Simulation summary

FeGa2Cl8 [C2/c] by r2SCAN+U+rVV10 -> mean local plus induced spin moment per Fe atom 4 Bohr magnetons